Compound, Space group, Case, Functional, Remark, Result
Ag2GeTe2S, "Cmc21, #36", point defect N_i, a hydrogen-like model (on r²SCAN+rVV10's band mass), a hydrogen-like estimate, "acceptor level above the VBM 0.05 eV; min(ET − EV, EC − ET) for the deepest defect level 0.05 eV"
TeSe3O, "P1, #1", point defect Sn_Te, "r²SCAN+rVV10, against HSE06's band edges", -, "acceptor level above the VBM 0.97 eV; min(ET − EV, EC − ET) for the deepest defect level 0.87 eV"
LiHgZn2BS5, P1, P on S's site, "r²SCAN+rVV10, against HSE06's band edges", -, "acceptor level above the VBM 1.46 eV; min(ET − EV, EC − ET) for the deepest defect level 1.46 eV; acceptor-related emission peak energy 1.33 eV; classical capture barrier 0.96 eV"
Cd2GeAs4, "Pnma, #62", point defect N_i, "r²SCAN, against HSE06's band edges", -, "acceptor level above the VBM 0.34 eV; min(ET − EV, EC − ET) for the deepest defect level 0.32 eV"
orthorhombic antiperovskite Sr3SiO, -, point defect V_Sr, a hydrogen-like model (on r²SCAN+rVV10's band mass), a hydrogen-like estimate, "acceptor level above the VBM 0.01 eV; min(ET − EV, EC − ET) for the deepest defect level 0.02 eV"